Mo6CoRh (space group Pm-3)
functional: MVS
remark: another spin order may be lower
total magnetic moment: 2.89 μB per formula unit

MoCuF5 (space group P-1, triclinic)
functional: r2SCAN+U
total magnetic moment: 0.00 μB/formula unit

CuPbF4 (space group C2/m, monoclinic)
functional: PBEsol+SOC
remark: another spin order may be lower
total magnetic moment: 1.00 μB per formula unit

CuWO3F2 (space group P21/m)
functional: CAM-B3LYP
remark: other calculations of this phase find no net moment
total spin moment: 1.00 μB/formula unit

Ga2CuIr2CrZr2 (space group P-4m2, tetragonal)
functional: v2-sregTM
remark: another spin order may be lower
total magnetic moment per formula unit: 1.99 μB

Cu6Ca2Li4As4S13 (space group I-42m, tetragonal)
functional: HSE06 hybrid DFT
total spin moment: 0.00 μB/formula unit

AlGe (space group Pbca, orthorhombic)
functional: r2SCAN meta-GGA
net moment per formula unit: 0.00 μB

TaPtNaTe3 (space group P21/m, monoclinic)
functional: r2SCAN meta-GGA
net magnetic moment: 0.00 μB per formula unit

CuIn2Co (space group P4/mmm, tetragonal)
functional: HSE12s
remark: not the ground state; doubtful: it relaxed to a cell whose proportions differ from the given one's by over 8%
total spin moment per formula unit: 1.98 μB

Fe3Ru3Ag (space group P3m1)
functional: r2SCAN meta-GGA
magnetic moment: 0.00 μB per formula unit

Ga5Co6Cr (space group Cmmm, orthorhombic)
functional: r2SCAN meta-GGA
magnetic moment per formula unit: 0.00 μB

Na2CaO4 (space group C2/m, monoclinic)
functional: r2SCAN+rVV10
total magnetic moment: 0.00 μB per formula unit

Al2HgS4 (space group Fd-3m, cubic)
functional: r2SCAN meta-GGA
magnetic moment: 0.00 μB per formula unit

Mn4AgAl5 (space group P4/mmm)
functional: DFT (PBEsol)
remark: another spin order may be lower
total magnetic moment per formula unit: 8.66 μB

Rh3ZnGa2 (space group P-3m1)
functional: r2SCAN meta-GGA
magnetic moment: 0.00 μB per formula unit

PaPtAl (space group F-43m)
functional: r2SCAN meta-GGA
total magnetic moment: 0.00 μB/formula unit

SnGeSiO6 (space group P42nm, tetragonal)
functional: HSE06 hybrid DFT
net moment per formula unit: 0.00 μB

LuHSe2 (space group Cmc21, orthorhombic)
functional: r2SCAN+D3
total magnetic moment: 0.00 μB per formula unit

Cr2SrRb2O8 (space group R-3m, rhombohedral)
functional: r2SCAN meta-GGA
total spin moment: 0.00 μB/formula unit

OsCsHCl6 (space group P-1, triclinic)
functional: r2SCAN+rVV10
total spin moment: 0.00 μB per formula unit

CoSr2H5 (space group I4mm, tetragonal)
functional: DFT (PBE)
total magnetic moment: 0.00 μB/formula unit

AlFe2Tb (space group P-3m1, trigonal)
functional: r2SCAN meta-GGA
remark: 4f moments left out
total magnetic moment: 4.33 μB per formula unit

CdRuSrBaO6 (space group Cm, monoclinic)
functional: LAK
remark: another spin order may be lower
total magnetic moment: 2.0 μB per formula unit

Sn2CoLi3O8 (space group P-1, triclinic)
functional: r2SCAN meta-GGA
magnetic moment: 0.00 μB/formula unit